Simulation summary

We ran r2SCAN on Sc2Pd9In (space group P4/mmm) and found that its permittivity at 633 nm (ε1) is 12 and its permittivity at 633 nm (ε2) is 26.
When Ta₅Mo₄Zn (space group P4/mmm, No. 123) is calculated with r2SCAN, the permittivity at 633 nm (ε1) is 0.29 and the permittivity at 633 nm (ε2) is 26.
When Mg₃AgAu₂ (space group P3̄m1, No. 164) is calculated with r2SCAN, the permittivity at 633 nm (ε1) is -27 and the permittivity at 633 nm (ε2) is 19.
We ran r2SCAN on LaScRhSi2 (space group I-4m2) and found that its permittivity at 633 nm (ε1) is 12 and its permittivity at 633 nm (ε2) is 24.
When TbGa₃ (space group Pm3̄m, No. 221) is calculated with r2SCAN, the permittivity at 633 nm (ε1) is -12 and the permittivity at 633 nm (ε2) is 35.
When Cu₃AgAu₄ (space group Pmma, No. 51) is calculated with r2SCAN, the permittivity at 633 nm (ε1) is -11 and the permittivity at 633 nm (ε2) is 9.2.
When Ti₈C₄O₃ (space group C2/m, No. 12) is calculated with r2SCAN, the permittivity at 633 nm (ε1) is -4.1 and the permittivity at 633 nm (ε2) is 15.
We ran r2SCAN on CaLa₂Mg₅ (space group I4/mmm, No. 139) and found that its permittivity at 633 nm (ε1) is -8.9 and its permittivity at 633 nm (ε2) is 20.
When Hf₃Ni₅ (space group Cmcm, No. 63) is calculated with r2SCAN, the permittivity at 633 nm (ε1) is -4.0 and the permittivity at 633 nm (ε2) is 23.
We ran r2SCAN on YIn₂Sn₂ (space group Cmcm, No. 63) and found that its permittivity at 633 nm (ε1) is -19 and its permittivity at 633 nm (ε2) is 25.
We ran r2SCAN on CrMnNi₄Sn₂ (space group R3̄m, No. 166) and found that its permittivity at 633 nm (ε1) is -0.37 and its permittivity at 633 nm (ε2) is 15.
We ran r2SCAN on V₈CN₂ (space group C2/m, No. 12) and found that its permittivity at 633 nm (ε1) is 4.1 and its permittivity at 633 nm (ε2) is 26.
When Ca₂YZrAs₄ (space group P2/m, No. 10) is calculated with r2SCAN, the permittivity at 633 nm (ε1) is 3.8 and the permittivity at 633 nm (ε2) is 10.
When Zn₅Ga (space group Cmmm, No. 65) is calculated with r2SCAN, the permittivity at 633 nm (ε1) is -32 and the permittivity at 633 nm (ε2) is 7.5.
We ran r2SCAN on BaNi₁₂P₆ (space group R3̄m, No. 166) and found that its permittivity at 633 nm (ε1) is 0.71 and its permittivity at 633 nm (ε2) is 12.
We ran r2SCAN on Ba₂Pt₃AgZn₄ (space group P4̄m2, No. 115) and found that its permittivity at 633 nm (ε1) is -7.1 and its permittivity at 633 nm (ε2) is 14.
When LaAu₁₀Al₂ (space group Fmmm, No. 69) is calculated with r2SCAN, the permittivity at 633 nm (ε1) is -15 and the permittivity at 633 nm (ε2) is 18.
We ran r2SCAN on TiTaAu (space group P4/nmm, No. 129) and found that its permittivity at 633 nm (ε1) is 8.2 and its permittivity at 633 nm (ε2) is 28.
When BaCu4Ge2 (space group Cmmm) is calculated with r2SCAN, the permittivity at 633 nm (ε1) is -2.9 and the permittivity at 633 nm (ε2) is 14.
We ran r2SCAN on MgHfNb₂N₄ (space group P2/m, No. 10) and found that its permittivity at 633 nm (ε1) is -2.7 and its permittivity at 633 nm (ε2) is 7.7.
We ran r2SCAN on BaMgZnIn2 (space group I-4m2) and found that its permittivity at 633 nm (ε1) is -0.13 and its permittivity at 633 nm (ε2) is 22.
When Sc₂MgPt₄Ga (space group P4/mmm, No. 123) is calculated with r2SCAN, the permittivity at 633 nm (ε1) is -7.7 and the permittivity at 633 nm (ε2) is 13.
When Y₂Sc₂Sn₂C (space group I4/mmm, No. 139) is calculated with r2SCAN, the permittivity at 633 nm (ε1) is 7.6 and the permittivity at 633 nm (ε2) is 20.
When UBN (space group Cmcm, No. 63) is calculated with r2SCAN, the permittivity at 633 nm (ε1) is 5.0 and the permittivity at 633 nm (ε2) is 20.
When LaCu₂Al₃ (space group Cmcm, No. 63) is calculated with r2SCAN, the permittivity at 633 nm (ε1) is -2.0 and the permittivity at 633 nm (ε2) is 25.
We ran r2SCAN+rVV10 on Sn₂TeSe (space group R3̄m, No. 166) and found that its permittivity at 633 nm (ε1) is -12 and its permittivity at 633 nm (ε2) is 59.
We ran r2SCAN on SrRhAl₄ (space group Pmma, No. 51) and found that its permittivity at 633 nm (ε1) is 5.0 and its permittivity at 633 nm (ε2) is 27.
We ran r2SCAN on CuAmSe2 (space group P3m1) and found that its permittivity at 633 nm (ε1) is 4.3 and its permittivity at 633 nm (ε2) is 3.8.
When CaZr2Pt2 (space group I4/mmm) is calculated with r2SCAN, the permittivity at 633 nm (ε1) is 2.2 and the permittivity at 633 nm (ε2) is 11.
We ran r2SCAN on Mg₂PdPt₅ (space group Pbam, No. 55) and found that its permittivity at 633 nm (ε1) is -8.2 and its permittivity at 633 nm (ε2) is 22.
When Mg4Pd3 (space group R-3) is calculated with r2SCAN, the permittivity at 633 nm (ε1) is -11 and the permittivity at 633 nm (ε2) is 4.7.
When Ru3RhAl4 (space group P4/mmm) is calculated with r2SCAN, the permittivity at 633 nm (ε1) is -2.2 and the permittivity at 633 nm (ε2) is 6.4.